Simulation summary

With HSE06 with spin–orbit coupling, we obtain for mobile holes (h⁺) in Li$_6$MoN$_4$ [No. 137] a max. power factor/τ (T = 300 K) of 13 ×10¹⁰ W/(m K² s), a max. power factor/τ (T = 600 K) of 32 ×10¹⁰ W/(m K² s) and a max. power factor/τ (T = 900 K) of 45 ×10¹⁰ W/(m K² s).
With HSE06 with spin–orbit coupling, we obtain for holes in Cd4Te3Se [R3m] a largest ratio of power factor to scattering time at 300 K with a thermopower of at least 100 μV/K in magnitude of 2.8 ×10¹⁰ W/(m K² s), a largest ratio of power factor to scattering time at 600 K with a thermopower of at least 100 μV/K in magnitude of 8.3 ×10¹⁰ W/(m K² s) and a largest ratio of power factor to scattering time at 900 K with a thermopower of at least 100 μV/K in magnitude of 21 ×10¹⁰ W/(m K² s).
With r²SCAN with spin–orbit coupling, we obtain for electron carriers in PbFCl-type PrOCl [No. 129] a largest ratio of power factor to scattering time at 600 K with a thermopower of at least 100 μV/K in magnitude of 8.7 ×10¹⁰ W/(m K² s).
Calculations on electron carriers in In$_2$Se$_3$ [No. 9] with HSE06 with spin–orbit coupling yield a max. power factor/τ (T = 300 K) of 1.5 ×10¹⁰ W/(m K² s), a max. power factor/τ (T = 600 K) of 4.2 ×10¹⁰ W/(m K² s) and a max. power factor/τ (T = 900 K) of 7.5 ×10¹⁰ W/(m K² s).
Calculations on electrons in In2BP3O12 [P63/m] with r²SCAN with spin–orbit coupling yield a max. power factor/τ (T = 300 K) of 3.1 ×10¹⁰ W/(m K² s), a max. power factor/τ (T = 600 K) of 8.4 ×10¹⁰ W/(m K² s) and a max. power factor/τ (T = 900 K) of 15 ×10¹⁰ W/(m K² s).
With HSE06 with spin–orbit coupling, we obtain for mobile holes (h⁺) in AgInHfS$_4$ [No. 74] a max. power factor/τ (T = 300 K) of 23 ×10¹⁰ W/(m K² s), a max. power factor/τ (T = 600 K) of 46 ×10¹⁰ W/(m K² s) and a max. power factor/τ (T = 900 K) of 60 ×10¹⁰ W/(m K² s).
Calculations on mobile holes (h⁺) in LiCa$_2$C$_3$H [No. 127] with HSE06 with spin–orbit coupling yield a largest ratio of power factor to scattering time at 600 K with a thermopower of at least 100 μV/K in magnitude of 9.6 ×10¹⁰ W/(m K² s) and a largest ratio of power factor to scattering time at 900 K with a thermopower of at least 100 μV/K in magnitude of 27 ×10¹⁰ W/(m K² s).
Calculations on mobile holes (h⁺) in Y$_4$Zr$_3$O$_{12}$ [No. 2] with r²SCAN with spin–orbit coupling yield a max. power factor/τ (T = 300 K) of 13 ×10¹⁰ W/(m K² s), a max. power factor/τ (T = 600 K) of 17 ×10¹⁰ W/(m K² s) and a max. power factor/τ (T = 900 K) of 17 ×10¹⁰ W/(m K² s).